## SmIrGe2 in Immm
r²SCAN results
per-atom electron population of the occupied Ge(4p) states: 2.7
mean energy of the filled germanium 4p states measured from the Fermi level: -3.30 eV

## trigonal TlScCr<sub>2</sub>O<sub>8</sub> in P-3m1
r²SCAN results
per-atom electron population of the occupied Tl(6s) states: 1.9
occupied Tl 6s band center relative to the valence band maximum: -1.71 eV
per-atom electron population of the occupied Tl(6p) states: 0.4
occupied Tl 6p band center relative to the valence band maximum: -2.76 eV
per-atom electron population of the occupied Sc(3d) states: 1.1
occupied Sc 3d band center relative to the valence band maximum: -2.96 eV

## cubic YMgPd<sub>2</sub> in Fm-3m
r²SCAN results
per-atom electron population of the occupied Y(4d) states: 2.1
mean energy of the filled yttrium 4d states measured from the Fermi level: -2.67 eV
per-atom electron population of the occupied Pd(4d) states: 9.4
mean energy of the filled palladium 4d states measured from the Fermi level: -3.26 eV

## orthorhombic La<sub>2</sub>PS in Pmmn
r²SCAN+rVV10 results
per-atom electron population of the occupied La(5d) states: 2.0
per-atom electron population of the occupied La(4f) states: 0.2
mean energy of the filled lanthanum 4f states measured from the Fermi level: -2.48 eV
per-atom electron population of the occupied P(3p) states: 3.8
mean energy of the filled phosphorus 3p states measured from the Fermi level: -2.59 eV
per-atom electron population of the occupied S(3p) states: 4.6

## orthorhombic Ba<sub>2</sub>La<sub>3</sub>Cu<sub>2</sub>CmO<sub>10</sub> in Amm2
r²SCAN+U results
per-atom electron population of the occupied Ba(5p) states: 5.9
occupied Ba 5p band center relative to the valence band maximum: -11.77 eV
per-atom electron population of the occupied La(5d) states: 1.2
occupied La 5d band center relative to the valence band maximum: -2.83 eV
per-atom electron population of the occupied La(4f) states: 0.2
occupied La 4f band center relative to the valence band maximum: -1.94 eV

## hexagonal Nb<sub>7</sub>Fe<sub>6</sub>B<sub>8</sub> in P6/m
r²SCAN results
per-atom electron population of the occupied Nb(4d) states: 4.2
mean energy of the filled niobium 4d states measured from the Fermi level: -3.19 eV
per-atom electron population of the occupied Fe(3d) states: 6.7
mean energy of the filled iron 3d states measured from the Fermi level: -2.30 eV
per-atom electron population of the occupied B(2p) states: 2.6
mean energy of the filled boron 2p states measured from the Fermi level: -4.35 eV

## orthorhombic Rb<sub>2</sub>LiGaBi<sub>2</sub> in Ibam
r²SCAN+rVV10 results
per-atom electron population of the occupied Rb(4p) states: 6.0
occupied Rb 4p band center relative to the valence band maximum: -12.31 eV
per-atom electron population of the occupied Ga(4s) states: 1.2
occupied Ga 4s band center relative to the valence band maximum: -6.09 eV
per-atom electron population of the occupied Ga(4p) states: 1.9
per-atom electron population of the occupied Bi(6s) states: 1.7

## rhombohedral CaPuF<sub>6</sub> in R-3m
r²SCAN+U results
per-atom electron population of the occupied Pu(6d) states: 1.1
occupied Pu 6d band center relative to the valence band maximum: -3.55 eV
per-atom electron population of the occupied Pu(5f) states: 4.6
occupied Pu 5f band center relative to the valence band maximum: -1.19 eV
per-atom electron population of the occupied F(2p) states: 5.6
occupied F 2p band center relative to the valence band maximum: -2.95 eV